Simulation summary

formula; symmetry; method; calculated band gap [eV]
Bi2InO4Br; P4/mmm; HSE06; 2.49
TaBeB; I41md; r2SCAN; 0.00
K2MgUS4; P2/m; r²SCAN+rVV10; 0.49
ScInSnCl6; P312; HSE06; 3.57